scandium aluminum nitride (ScAl₂N₃) (I4̄m2, no. 119) by r²SCAN (remark: doubtful) -> hole conductivity effective mass (directional harmonic mean) 1.759 m_0
Li3Sb (Fm-3m), +3.6% shear strain between [001] and [110] by PBEsol -> hole conductivity effective mass (directional harmonic mean) 0.280 m_0, E(ε) − E(0) 3.507 meV atom⁻¹, shear stress τ 1.816 GPa
MgSnGe₂N₄ (Cm, no. 8) by PBEsol -> hole conductivity effective mass (directional harmonic mean) 0.796 m_0
β-sodium azide, pressurized to 2.5 GPa by PBEsol -> hole conductivity effective mass (directional harmonic mean) 2.043 m_0
SnGa₈GeO₁₆ (P1̄, no. 2), under biaxial strain of -1% in the (010) plane by SCAN (remark: doubtful) -> hole conductivity effective mass (directional harmonic mean) 3.186 m_0
lithium barium palladium hydride (LiBaPdH₃) (P6₃/mmc, no. 194) by PBEsol -> hole conductivity effective mass (directional harmonic mean) 0.471 m_0, Voigt–Reuss–Hill shear modulus 19.64 GPa, Young's modulus E in the Hill approximation 51.30 GPa, single-crystal elastic constant C11 83.29 GPa, single-crystal elastic constant C12 38.08 GPa, single-crystal elastic constant C13 8.52 GPa
Hf3ZrO8 (P-42m), -1.5% biaxial strain in the (001) plane by PBE (remark: doubtful) -> hole conductivity effective mass (directional harmonic mean) 1.290 m_0
zinc-blende cadmium(II) telluride, pressurized to 2 GPa by r²SCAN -> hole conductivity effective mass (directional harmonic mean) 0.213 m_0 [experimental value: CdTe (zincblende, F-43m) at ambient pressure: hole mass 0.66 m_e]
hafnium molybdenum iron antimonide (HfMoFe₂Sb₂) (R3m, no. 160) by PBEsol -> hole conductivity effective mass (directional harmonic mean) 1.648 m_0, Voigt–Reuss–Hill shear modulus 83.74 GPa, Young's modulus E in the Hill approximation 216.4 GPa, single-crystal elastic constant C11 282.8 GPa, single-crystal elastic constant C12 111.2 GPa
intermetallic TiPdSn (F4̄3m, no. 216), same cell size and shape as HfPdSn by LDA -> hole conductivity effective mass (directional harmonic mean) 0.938 m_0
rock-salt barium monoselenide (Fm3̄m, no. 225), pressurized to 6 GPa by LDA -> hole conductivity effective mass (directional harmonic mean) 0.397 m_0
Ge₂SnSiO₈ (P1, no. 1), m/n superlattice, m = 1, n = 1 by PBEsol (remark: doubtful) -> hole conductivity effective mass (directional harmonic mean) 3.337 m_0